Within B3LYP, corundum-type V2O3 in R-3c is found to have a unit cell volume (hexagonal axes) of 309.6 Å³ and a number of formula units Z of 6.
TiAg₆Al₅ in Cmmm was studied in PBEsol, where its unit cell volume equals 388.0 Å³ and its number of formula units Z equals 2.
Cu₃Ge₂Sb in P6₃/mmc was studied in r2SCAN, where its unit cell volume equals 200.0 Å³, its number of atoms in the cell equals 12 and its volume per atom equals 16.67 Å³.
elpasolite-type Cs₂KBiBr₆ was studied in PBEsol, where its unit cell volume equals 1642 Å³ and its number of atoms in the cell equals 40.
Within r2SCAN+D4, C₁₆H₈N₂ in P1̄ is found to have a unit cell volume of 265.3 Å³ and a number of atoms in the cell of 26.
Within r2SCAN, CoPt₂Cu in R3̄m is found to have a unit cell volume (hexagonal axes, 12 atoms) of 162.6 Å³.
TiIrAl5 in P4/mmm was studied in mBEEF, where its unit cell volume (7 atoms) equals 111.6 Å³.
Hf₂CN in P4/nmm was studied in LDA, where its unit cell volume (8 atoms) equals 92.61 Å³.
Within r2SCAN, Ag₃SiO₄ in C2/c is found to have a unit cell volume of 429.8 Å³, a number of atoms in the cell of 32 and a volume per atom of 13.43 Å³.
Within r2SCAN, Re₅Ga in Cmmm is found to have a unit cell volume (12 atoms) of 176.0 Å³.
Ta₂NbVN₄ in P4mm was studied in PBEsol (remark: not the ground state; doubtful), where its unit cell volume equals 80.55 Å³, its number of formula units Z equals 1 and its volume per atom equals 10.07 Å³.
Within PBEsol, ZrTi₃Si₄O₁₆ in C2 (remark: doubtful: it relaxed to a cell whose proportions differ from the given one's by over 8%) is found to have a unit cell volume of 434.4 Å³ and a number of formula units Z of 2.